First-principles data

Compound	Symmetry	System	Method	Result	measured
ordered Mg0.5Cd0.5Se	R-3m	-	PET-MAD-S 1.6 (machine-learned potential)	directionally averaged lattice thermal conductivity κL at room temperature 2.019 W/mK; in-plane (⊥ c) lattice thermal conductivity at room temperature 1.990 W/mK; phonon thermal conductivity along the c-axis at room temperature 2.077 W/mK; Tr(κL)/3 at room temperature with zero isotopic mass variance 2.035 W/mK	-
antifluorite Na2O	-	under 15 GPa	PET-OMAD-S (machine-learned potential)	directionally averaged lattice thermal conductivity κL at room temperature 27.07 W/mK; Tr(κL)/3 at room temperature with zero isotopic mass variance 27.07 W/mK	-
GaAs	-	-	DFT-PBEsol	directionally averaged lattice thermal conductivity κL at room temperature 37.72 W/mK; Tr(κL)/3 at room temperature with zero isotopic mass variance 38.52 W/mK	thermal conductivity 0.46 W/(cm K) (high resistivity)
2H-LiNbS2	P63/mmc	-0.5% uniaxial strain along [0001]	PET-MAD-S 1.6 (machine-learned potential)	directionally averaged lattice thermal conductivity κL at room temperature 15.77 W/mK; in-plane (⊥ c) lattice thermal conductivity at room temperature 21.81 W/mK; phonon thermal conductivity along the c-axis at room temperature 3.678 W/mK; Tr(κL)/3 at room temperature with zero isotopic mass variance 16.01 W/mK	-
CaF2	Fm-3m	at 4 GPa	PET-OMat-S (machine-learned potential)	directionally averaged lattice thermal conductivity κL at room temperature 11.10 W/mK; Tr(κL)/3 at room temperature with zero isotopic mass variance 11.16 W/mK	CaF2 (fluorite, Fm-3m) at ambient pressure: thermal conductivity 9.71 W/(m K)
zinc-blende AlP	F-43m	at 1.5 GPa	DFT-PBEsol	directionally averaged lattice thermal conductivity κL at room temperature 89.18 W/mK; Tr(κL)/3 at room temperature with zero isotopic mass variance 89.18 W/mK	AlP (zincblende, F-43m) at ambient pressure: thermal conductivity 90 W/(m K) (298 K)
InP	-	-	PET-MAD-S 1.6 (machine-learned potential)	directionally averaged lattice thermal conductivity κL at room temperature 71.31 W/mK; Tr(κL)/3 at room temperature with zero isotopic mass variance 72.00 W/mK	thermal conductivity 0.68 W/(cm K) (300 K, n-type)
rock salt BaS	-	-1.5% (111) biaxial strain	PET-OMat-S+D3(BJ) (machine-learned potential)	directionally averaged lattice thermal conductivity κL at room temperature 8.024 W/mK; in-plane (⊥ c) lattice thermal conductivity at room temperature 8.115 W/mK; phonon thermal conductivity along the c-axis at room temperature 7.841 W/mK; Tr(κL)/3 at room temperature with zero isotopic mass variance 8.083 W/mK	-